Calculated properties

1. Pnma TiSi(110) on Imma Zn2SnO4(100) [spinel (110)]: r2SCAN+rVV10 (remark: this method failed a lab check: work of separation) work per unit area to separate the interface into two free surfaces 2.33 J m⁻²
2. tetragonal YCoSn3 (I4mm): r2SCAN meta-GGA mean Bader atomic volume of yttrium 18.3 Å^3, mean Bader atomic volume of cobalt 16.3 Å^3, mean Bader atomic volume of tin 26.6 Å^3
3. trigonal MgCd3Hg2S6 (P3m1), +1.6% uniaxial strain along [11-20], other dimensions held: DFT (PBEsol) lowest ω_opt(Γ) (< 0 if imaginary) 22.20 1/cm
4. molybdenite (molybdenum disulfide) (P6_3/mmc), Zn substitutional on Mo, in the growth that favours it most: r2SCAN+rVV10 with HSE06 band edges (remark: further charges may be stable) formation energy (E_F = E_g/2) 3.95 eV